Calculated properties

When cubic InNbF6 (No. 225) is calculated with GGA-PBEsol, the unit cell volume (Z = 4) is 796.4 Å³. When Hg2GaC (P21/c) is calculated with r2SCAN meta-GGA, the unit cell volume is 673.9 Å³, the number of formula units Z is 8 and the volume per atom is 21.06 Å³. We ran r2SCAN meta-GGA on tetragonal AgSiBO4 (No. 82) and found that its unit cell volume (Z = 2) is 156.7 Å³ and its volume per atom is 11.19 Å³. We ran PET-OMAD-S (machine-learned potential) on orthorhombic AgRhGeS4 (No. 74) and found that its unit cell volume is 514.3 Å³ and its number of formula units Z is 4. We ran PET-OMat-S (machine-learned potential) on monoclinic Ni3Sn4 (No. 12) and found that its unit cell volume is 254.9 Å³ and its number of atoms in the cell is 14. When MgBeNH (R-3m) is calculated with rev-vdW-DF2, the unit cell volume (hexagonal axes, 24 atoms) is 210.0 Å³ and the volume per atom is 8.750 Å³. When rhombohedral Ni4Cu3 (No. 146) is calculated with GGA-PBEsol, the unit cell volume (hexagonal axes, 21 atoms) is 225.2 Å³ and the volume per atom is 10.72 Å³. We ran r2SCAN meta-GGA on hexagonal Zr6PdSi2 (No. 189) and found that its unit cell volume is 179.8 Å³, its number of atoms in the cell is 9 and its volume per atom is 19.98 Å³. When orthorhombic NaGaTeSe (No. 24) is calculated with HSEsol, the unit cell volume is 463.4 Å³ and the number of atoms in the cell is 16. When rhombohedral MgSnN2 (No. 160) is calculated with SCAN, the unit cell volume (hexagonal axes, Z = 3) is 168.4 Å³ and the volume per atom is 14.03 Å³. We ran GGA-PBEsol on rhombohedral BeZn3Te4 (No. 160) and found that its unit cell volume (hexagonal axes, Z = 3) is 635.8 Å³. When cubic Cs2KCeF6 (No. 225) is calculated with r2SCAN+U, the unit cell volume is 900.8 Å³ and the number of atoms in the cell is 40. We ran PET-MAD-S 1.6+D3(BJ) (machine-learned potential) on O1-NiO2 and found that its unit cell volume is 29.89 Å³ and its number of formula units Z is 1. When triclinic KGaSnSeS3 (No. 1) is calculated with GGA-PBEsol, the unit cell volume (7 atoms) is 197.3 Å³. When cubic Cs2NaIrCl6 (No. 225) is calculated with GGA-PBEsol, the unit cell volume is 1061 Å³ and the number of formula units Z is 4. When ZrNbGaC (P3m1) is calculated with HSE06 hybrid DFT, the unit cell volume (Z = 4) is 246.7 Å³ and the volume per atom is 15.42 Å³. We ran vdW-DF on orthorhombic SrZrO3 (No. 63) and found that its unit cell volume is 586.9 Å³ and its number of formula units Z is 8. We ran HSE06 hybrid DFT on orthorhombic Rb2SnAs2 (No. 72) and found that its unit cell volume (Z = 4) is 741.6 Å³ and its volume per atom is 37.08 Å³. When HgTe (F-43m) is calculated with GGA-PBE, the unit cell volume is 294.2 Å³ and the number of formula units Z is 4. We ran MACE-MPA-0 (machine-learned potential) on orthorhombic Mn2GaSi (No. 65) and found that its unit cell volume is 99.70 Å³, its number of atoms in the cell is 8 and its volume per atom is 12.46 Å³. We ran r2SCAN meta-GGA on Sr2HgGe (Fm-3m) and found that its unit cell volume (Z = 4) is 475.2 Å³. When tetragonal Hf2AgCu (No. 99) is calculated with PET-MAD-S 1.6 (machine-learned potential), the unit cell volume is 72.19 Å³ and the number of formula units Z is 1. When Sn2SBr2 (R-3m) is calculated with BEEF-vdW, the unit cell volume (hexagonal axes, 15 atoms) is 490.6 Å³. We ran r2SCAN meta-GGA on monoclinic Sc4InYN6 (No. 12) and found that its unit cell volume (Z = 2) is 291.6 Å³. We ran r2SCAN meta-GGA on monoclinic V4Ru3Pt2 (No. 12) and found that its unit cell volume (Z = 2) is 249.3 Å³ and its volume per atom is 13.85 Å³. We ran PET-OMat-S (machine-learned potential) on orthorhombic Pd5In3 (No. 55) and found that its unit cell volume is 275.8 Å³ and its number of formula units Z is 2. When Be2BrF3 (Ama2) is calculated with r2SCAN meta-GGA, the unit cell volume (Z = 4) is 386.4 Å³. When rhombohedral ordered Al0.125Sc0.875N (No. 166) is calculated with GGA-PBEsol, the unit cell volume (hexagonal axes) is 519.9 Å³ and the number of atoms in the cell is 48. We ran MACE-MPA-0 (machine-learned potential) on monoclinic BaNaBiS3 (No. 11) and found that its unit cell volume is 334.3 Å³ and its number of formula units Z is 2. We ran GGA-PBEsol on trigonal CdSnBr6 (No. 147) and found that its unit cell volume (Z = 3) is 758.4 Å³. We ran MACE-MPA-0+D3(BJ) (machine-learned potential) on trigonal ordered Ga0.5Al0.5P (No. 156) and found that its unit cell volume is 81.39 Å³ and its number of atoms in the cell is 4. When orthorhombic Cu2TlAlSe4 (No. 42) is calculated with GGA-PBEsol, the unit cell volume is 741.9 Å³ and the number of formula units Z is 4.